Simulation summary

Calculations on tetragonal AlBe2LiTe4 in I-4, #82 (carriers: holes) with full matrix elements in PBEsol, on HSE06's bands yield a hole mobility μh (full matrix elements) of 180 cm²/(V s).